[PBEsol] Rb₂KCs₃O₆ in Imm2, No. 44: conventional cell volume (24 atoms) = 558.4 Å³, volume per atom = 23.27 Å³
[r²SCAN+rVV10] Bi2O3 in P-3m1: cell volume (5 atoms) = 75.70 Å³, volume per atom = 15.14 Å³
[HSE06+D3] GeI₃ in R3̄, No. 148: unit cell volume (hexagonal axes, 24 atoms) = 1119 Å³, volume per atom = 46.64 Å³
[r²SCAN] CaSiO₂ in P2₁/m, No. 11: unit cell volume (8 atoms) = 119.8 Å³
[r²SCAN] VTa₅P₂ in C2, No. 5: conventional cell volume (Z = 4) = 504.0 Å³
[PBEsol] Ag2CuIn in Imm2: unit cell volume (Z = 2) = 131.4 Å³
[HSE06] OsLaGe₃ in I4mm, No. 107: unit cell volume = 200.2 Å³, number of atoms in the cell = 10
[PBEsol] Nb₂MoN₃ in P3̄m1, No. 164: volume of the unit cell = 61.75 Å³, number of formula units Z = 1, volume per atom = 10.29 Å³